Crystal & Symmetry & Theory & Remark & Result \\
\hline
Ba2Mg2O2SeTe & P3m1 & r²SCAN & without LO-TO splitting & top optical phonon 638 cm-1 \\
Sr₃PdAu₂ & #65 & r²SCAN & - & nearest neighbours (Sr–Pd) 3.22 Å; nearest neighbours (Sr–Au) 3.26 Å \\